First-principles data

With r²SCAN, we obtain for LaRuGa3 [Pm-3m] a ΔE_hull of 67 meV/atom, a cohesive energy Ec of 4.32 eV atom⁻¹, a Fermi-level density of states of 0.49 per eV per atom, a bare electronic specific heat coefficient γ of 5.75 mJ/(mol K²) and a crystal density of 7.85 g/cm3.

Calculations on BaRh6Ge3Si [P-6m2] with r²SCAN yield a ΔE_hull of 0.0 meV/atom, a cohesive energy Ec of 5.34 eV atom⁻¹, a Fermi-level density of states of 0.39 per eV per atom, a bare electronic specific heat coefficient γ of 10.1 mJ/(mol K²) and a crystal density of 9.55 g/cm3.

With r²SCAN, we obtain for Sr2Pt2Zn15 [R-3m] a ΔE_hull of 67 meV/atom, a cohesive energy Ec of 2.26 eV atom⁻¹, a Fermi-level density of states of 0.26 per eV per atom, a bare electronic specific heat coefficient γ of 11.4 mJ/(mol K²), a crystal density of 8.20 g/cm3 and a ΔEf with SOC of -0.300 eV atom⁻¹.

Calculations on Pd3Pt4Sb [I4/mmm] with r²SCAN yield a ΔE_hull of 54 meV/atom, a cohesive energy Ec of 4.86 eV atom⁻¹, a Fermi-level density of states of 1.07 per eV per atom, a bare electronic specific heat coefficient γ of 20.16 mJ/(mol K²), a crystal density of 16.14 g/cm3 and a ΔEf with SOC of -0.142 eV atom⁻¹.

Calculations on Zr3FeC [Cmcm] with r²SCAN yield a ΔE_hull of 115 meV/atom, a cohesive energy Ec of 6.26 eV atom⁻¹, a Fermi-level density of states of 0.67 per eV per atom, a bare electronic specific heat coefficient γ of 7.90 mJ/(mol K²) and a crystal density of 6.58 g/cm3.

Calculations on NiRh5Pt4 [P4/mmm] with r²SCAN yield a ΔE_hull of 44 meV/atom, a cohesive energy Ec of 5.47 eV atom⁻¹, a Fermi-level density of states of 1.35 per eV per atom, a bare electronic specific heat coefficient γ of 31.8 mJ/(mol K²), a crystal density of 15.93 g/cm3 and a ΔEf with SOC of -0.016 eV atom⁻¹.

With r²SCAN, we obtain for Li8Nd7Ge10 [Cmmm] a ΔE_hull of 0.0 meV/atom, a Fermi-level density of states of 0.15 per eV per atom, a bare electronic specific heat coefficient γ of 9.0 mJ/(mol K²) and a crystal density of 5.82 g/cm3.

With r²SCAN, we obtain for Zr11Fe4Zn9 [Cmmm] a ΔE_hull of 62 meV/atom, a cohesive energy Ec of 4.17 eV atom⁻¹, a Fermi-level density of states of 0.50 per eV per atom, a bare electronic specific heat coefficient γ of 28.1 mJ/(mol K²) and a crystal density of 7.13 g/cm3.

With r2SCAN+rVV10, we obtain for Ba8PdZn2 [C2/m] a ΔE_hull of 63 meV/atom, a cohesive energy Ec of 2.46 eV atom⁻¹, a Fermi-level density of states of 0.78 per eV per atom, a bare electronic specific heat coefficient γ of 20.1 mJ/(mol K²) and a crystal density of 3.98 g/cm3.

Calculations on Sr4Rh3Zn [Pmm2] with r²SCAN yield a ΔE_hull of 34 meV/atom, a cohesive energy Ec of 3.41 eV atom⁻¹, a Fermi-level density of states of 0.51 per eV per atom, a bare electronic specific heat coefficient γ of 9.60 mJ/(mol K²) and a crystal density of 5.39 g/cm3.

Calculations on LaZn11Ge [C2/m] with r²SCAN yield a ΔE_hull of 96 meV/atom, a cohesive energy Ec of 2.01 eV atom⁻¹, a Fermi-level density of states of 0.28 per eV per atom, a bare electronic specific heat coefficient γ of 8.5 mJ/(mol K²) and a crystal density of 7.36 g/cm3.

With r²SCAN, we obtain for YPdAs [Pnma] a ΔE_hull of 0.0 meV/atom, a cohesive energy Ec of 5.00 eV atom⁻¹, a Fermi-level density of states of 0.019 per eV per atom, a bare electronic specific heat coefficient γ of 0.12 mJ/(mol K²) and a crystal density of 7.78 g/cm3.

With r2SCAN+rVV10, we obtain for La4GaTeSe2 [P2/m] a ΔE_hull of 50 meV/atom, a cohesive energy Ec of 5.23 eV atom⁻¹, a Fermi-level density of states of 0.56 per eV per atom, a bare electronic specific heat coefficient γ of 10.48 mJ/(mol K²), a crystal density of 6.22 g/cm3 and a ΔEf with SOC of -1.748 eV atom⁻¹.

Calculations on Sc4PTe2S [P2/m] with r²SCAN yield a ΔE_hull of 36 meV/atom, a cohesive energy Ec of 5.02 eV atom⁻¹, a Fermi-level density of states of 0.45 per eV per atom, a bare electronic specific heat coefficient γ of 8.56 mJ/(mol K²), a crystal density of 4.78 g/cm3 and a ΔEf with SOC of -1.647 eV atom⁻¹.

Calculations on Pt2GaCrO8 [Cmmm] with r²SCAN yield a ΔE_hull of 25 meV/atom, a cohesive energy Ec of 4.65 eV atom⁻¹, a Fermi-level density of states of 0.30 per eV per atom, a bare electronic specific heat coefficient γ of 8.4 mJ/(mol K²), a crystal density of 8.63 g/cm3 and a ΔEf with SOC of -1.298 eV atom⁻¹.

Calculations on SrPdSb [P63/mmc] with r2SCAN+rVV10 yield a ΔE_hull of 0.0 meV/atom, a cohesive energy Ec of 4.06 eV atom⁻¹, a Fermi-level density of states of 0.77 per eV per atom, a bare electronic specific heat coefficient γ of 5.46 mJ/(mol K²), a crystal density of 6.49 g/cm3 and a ΔEf with SOC of -0.992 eV atom⁻¹.

Calculations on Mg2Zn3Ga2 [C2/m] with r²SCAN yield a ΔE_hull of 84 meV/atom, a cohesive energy Ec of 1.99 eV atom⁻¹, a Fermi-level density of states of 0.25 per eV per atom, a bare electronic specific heat coefficient γ of 4.13 mJ/(mol K²) and a crystal density of 5.22 g/cm3.

With r²SCAN, we obtain for La3NiPt [P2_1/m] a ΔE_hull of 35 meV/atom, a cohesive energy Ec of 5.05 eV atom⁻¹, a Fermi-level density of states of 0.76 per eV per atom, a bare electronic specific heat coefficient γ of 8.90 mJ/(mol K²), a crystal density of 8.22 g/cm3 and a ΔEf with SOC of -0.610 eV atom⁻¹.

With r²SCAN, we obtain for Cu2BS3 [Cmc21] a ΔE_hull of 18 meV/atom, a cohesive energy Ec of 4.21 eV atom⁻¹, a Fermi-level density of states of 0.66 per eV per atom, a bare electronic specific heat coefficient γ of 9.36 mJ/(mol K²) and a crystal density of 4.26 g/cm3.

Calculations on Sc8CoIn3 [P6_3mc] with r²SCAN yield a ΔE_hull of 0.0 meV/atom, a cohesive energy Ec of 4.10 eV atom⁻¹, a Fermi-level density of states of 0.21 per eV per atom, a bare electronic specific heat coefficient γ of 6.0 mJ/(mol K²) and a crystal density of 4.79 g/cm3.

Calculations on Ni3GeAs [Pmmn] with r²SCAN yield a ΔE_hull of 59 meV/atom, a cohesive energy Ec of 4.37 eV atom⁻¹, a Fermi-level density of states of 0.51 per eV per atom, a bare electronic specific heat coefficient γ of 6.05 mJ/(mol K²) and a crystal density of 8.53 g/cm3.

With r²SCAN, we obtain for PaTcPO [P4/nmm] a ΔE_hull of 10 meV/atom, a cohesive energy Ec of 6.75 eV atom⁻¹, a Fermi-level density of states of 0.40 per eV per atom, a bare electronic specific heat coefficient γ of 3.76 mJ/(mol K²), a crystal density of 10.17 g/cm3 and a ΔEf with SOC of -2.040 eV atom⁻¹.

With r²SCAN, we obtain for TiIn2 [Cmmm] a ΔE_hull of 88 meV/atom, a cohesive energy Ec of 3.33 eV atom⁻¹, a Fermi-level density of states of 0.45 per eV per atom, a bare electronic specific heat coefficient γ of 3.18 mJ/(mol K²) and a crystal density of 7.59 g/cm3.

Calculations on Zr5Zn4In [P4/mmm] with r²SCAN yield a ΔE_hull of 28 meV/atom, a cohesive energy Ec of 3.99 eV atom⁻¹, a Fermi-level density of states of 0.41 per eV per atom, a bare electronic specific heat coefficient γ of 9.6 mJ/(mol K²) and a crystal density of 7.24 g/cm3.

Calculations on Sr2SbO2Te2 [C2/m] with r2SCAN+rVV10 yield a ΔE_hull of 106 meV/atom, a cohesive energy Ec of 4.31 eV atom⁻¹, a Fermi-level density of states of 0.19 per eV per atom, a bare electronic specific heat coefficient γ of 3.08 mJ/(mol K²), a crystal density of 5.63 g/cm3 and a ΔEf with SOC of -1.819 eV atom⁻¹.

With r²SCAN, we obtain for YPdAl3 [Pnma] a ΔE_hull of 43 meV/atom, a cohesive energy Ec of 4.51 eV atom⁻¹, a Fermi-level density of states of 0.36 per eV per atom, a bare electronic specific heat coefficient γ of 4.25 mJ/(mol K²) and a crystal density of 4.89 g/cm3.

With r²SCAN, we obtain for Hf2SbAs [P6_3/mmc] a ΔE_hull of 0.0 meV/atom, a cohesive energy Ec of 5.46 eV atom⁻¹, a Fermi-level density of states of 0.23 per eV per atom, a bare electronic specific heat coefficient γ of 2.20 mJ/(mol K²), a crystal density of 10.62 g/cm3 and a ΔEf with SOC of -0.923 eV atom⁻¹.

Calculations on La2Co3RuP4 [P-4m2] with r²SCAN yield a ΔE_hull of 71 meV/atom, a cohesive energy Ec of 5.16 eV atom⁻¹, a Fermi-level density of states of 0.44 per eV per atom, a bare electronic specific heat coefficient γ of 10.5 mJ/(mol K²) and a crystal density of 7.35 g/cm3.

With r²SCAN, we obtain for AgSn2 [I4/mmm] a ΔE_hull of 171 meV/atom, a cohesive energy Ec of 2.96 eV atom⁻¹, a Fermi-level density of states of 0.39 per eV per atom, a bare electronic specific heat coefficient γ of 2.73 mJ/(mol K²), a crystal density of 8.06 g/cm3 and a ΔEf with SOC of 0.176 eV atom⁻¹.

Calculations on Ca5Pd2Ga [I4/mcm] with r²SCAN yield a ΔE_hull of 0.0 meV/atom, a cohesive energy Ec of 3.24 eV atom⁻¹, a Fermi-level density of states of 0.27 per eV per atom, a bare electronic specific heat coefficient γ of 5.04 mJ/(mol K²) and a crystal density of 3.70 g/cm3.

Calculations on W5Ge3 [I4/mcm] with r²SCAN yield a ΔE_hull of 225 meV/atom, a cohesive energy Ec of 6.21 eV atom⁻¹, a Fermi-level density of states of 0.50 per eV per atom, a bare electronic specific heat coefficient γ of 9.44 mJ/(mol K²), a crystal density of 15.62 g/cm3 and a ΔEf with SOC of 0.251 eV atom⁻¹.

With r²SCAN, we obtain for BaMgAgAs2 [I-4m2] a ΔE_hull of 72 meV/atom, a cohesive energy Ec of 3.27 eV atom⁻¹, a Fermi-level density of states of 0.45 per eV per atom, a bare electronic specific heat coefficient γ of 5.25 mJ/(mol K²) and a crystal density of 5.69 g/cm3.